Q: What does r2SCAN+U give for monoclinic LiFe₂(PO₄)₂ (space group Cm, No. 8)?
A: The volume of the unit cell is 271.2 Å³ and the number of formula units Z is 2.

Task: estimate the PBE+U result for Cd3ZnCrO6 (space group Cc).
Answer: volume of the conventional unit cell 571.6 Å³ and number of atoms in the cell 44

Q: What does DFT-r2SCAN give for orthorhombic K₂Li₂TlHg₂VS₈ (space group P222, No. 16)?
A: The unit-cell volume (Z = 1) is 408.3 Å³ and the volume per atom is 25.52 Å³.

Task: estimate the rev-vdW-DF2 result for Sn2SSe (space group P21/m).
Answer: cell volume V (8 atoms) 207.7 Å³ and volume per atom 25.96 Å³

Q: What does DFT-r2SCAN give for orthorhombic ZrIr (space group Pnma, No. 62)?
A: The unit-cell volume is 146.9 Å³ and the number of atoms in the cell is 8.

Task: estimate the DFT-PBEsol result for CeAg3Sb2 (space group P-3m1).
Answer: unit-cell volume (Z = 1) 132.5 Å³

Task: estimate the DFT-PBEsol result for Sc2Se3 (space group C2/c).
Answer: volume of the unit cell (Z = 4) 465.3 Å³

Q: What does DFT-PBEsol give for Pt3Pd3GeSi2 (space group Amm2)?
A: The unit cell volume (18 atoms) is 260.0 Å³.

Q: What does DFT-r2SCAN give for cubic Laves phase CaNi₂?
A: The unit cell volume is 361.0 Å³ and the number of formula units Z is 8.

Task: estimate the PET-OMat-S (machine-learned potential) result for orthorhombic ZrTiN (space group Pmn2₁, No. 31).
Answer: conventional cell volume 86.04 Å³ and number of formula units Z 2

Q: What does r2SCAN+D4 give for GaTeI (space group Pnma)?
A: The volume of the unit cell (Z = 4) is 425.0 Å³.

Task: estimate the DFT-r2SCAN result for tetragonal IrNiSi₄ (space group P4/mmm, No. 123).
Answer: unit-cell volume 84.74 Å³ and number of atoms in the cell 6